DFT results

Formula  Symmetry  Theory  Absorption cross section per unit volume of a small sphere in water from 400 to 700 nm [μm²/μm³]  Absorption cross section per unit volume of a small sphere in water from 700 to 1350 nm [μm²/μm³]
β-Al3Dy  R-3m  r2SCAN meta-GGA  10  4.1